Calculated properties

| compound | space group | case | functional | result |
|---|---|---|---|---|
| AgCoMo6 | Pm-3 | - | PBEsol+DMFT | largest lasting moment of a d shell in the paramagnet 0.514 μB; largest instantaneous moment of a d shell 1.770 μB |
| NiMnPd6S8 | P2/m | [100] axis strained uniaxially by -0.5% | PBEsol+DMFT | largest lasting moment of a d shell in the paramagnet 4.115 μB; largest instantaneous moment of a d shell 4.209 μB |
| Ba2Mg4CoPt | Amm2 | 1 + 1 superlattice | PBEsol+DMFT | largest lasting moment of a d shell in the paramagnet 0.499 μB; largest instantaneous moment of a d shell 1.303 μB; mass enhancement of the quasiparticles 1.391 |
| CdI2-type nickel dioxide | - | Ti dopant on a Ni site (Ti(Ni)), 1/9 substitution | PBEsol+DMFT | largest lasting moment of a d shell in the paramagnet 0.044 μB; largest instantaneous moment of a d shell 1.197 μB |
| ReVSe4 | Cm | - | PBEsol+DMFT | largest lasting moment of a d shell in the paramagnet 0.121 μB; largest instantaneous moment of a d shell 1.781 μB; mass enhancement of the quasiparticles 1.107 |
| Fe5Pt4Mn | P4/m | - | PBEsol+DMFT | largest lasting moment of a d shell in the paramagnet 3.467 μB; largest instantaneous moment of a d shell 3.660 μB |
| Ni2BaSi | P6_3/mmc | - | PBEsol+DMFT | largest lasting moment of a d shell in the paramagnet 0.060 μB; largest instantaneous moment of a d shell 0.940 μB; mass enhancement of the quasiparticles 1.201 |
| Ga2Co3IrMn2 | P-4m2 | - | PBEsol+DMFT | largest lasting moment of a d shell in the paramagnet 3.405 μB; largest instantaneous moment of a d shell 3.596 μB |